According to MS0, HfZr2SiO8 (#121) has a unit cell volume of 255.3 Å³ and a number of formula units Z of 2.
According to r2SCAN+SOC, Sc2Rh4CuPtB2 (#139) has a conventional cell volume of 274.5 Å³ and a number of formula units Z of 2.
According to r2SCAN meta-GGA, Fe5Co6Al (#71) has a unit-cell volume (24 atoms) of 274.1 Å³.
According to r2SCAN+D3(BJ), NbGeTe4 (#36) has a unit cell volume (Z = 4) of 670.5 Å³.
At the PET-OMAD-S (machine-learned potential) level, ZrNbRu2 (#225) shows a unit cell volume of 257.6 Å³, a number of atoms in the cell of 16 and a volume per atom of 16.10 Å³.
At the r2SCAN+rVV10 level, KGeBr3 (Imma) shows a volume of the conventional unit cell (Z = 4) of 625.8 Å³ and a volume per atom of 31.29 Å³.
At the r2SCAN meta-GGA level, AgGaSiS4 (I-4) shows a unit cell volume (Z = 2) of 301.4 Å³ and a volume per atom of 21.53 Å³.
According to r2SCAN+U+rVV10, Pb3TiO4 (#140) has a unit cell volume of 523.2 Å³, a number of atoms in the cell of 32 and a volume per atom of 16.35 Å³.